First-principles data

Formula	Space group	Case	Theory	Result
Pt2CuAl	P4/mmm	-	r2SCAN meta-GGA	resistivity times mean free path along worst axis 24.5 ×10⁻¹⁶ Ω m²
ErB2C2	P4/mbm	holes	HSE06 hybrid DFT	Seebeck coefficient at 900 K (doping 1e+18 per cm³) -12 μV/K; Seebeck coefficient at 900 K (doping 1e+19 per cm³) -12 μV/K; Seebeck coefficient at 900 K (doping 1e+20 per cm³) -12 μV/K; Seebeck coefficient at 900 K (doping 1e+21 per cm³) -12 μV/K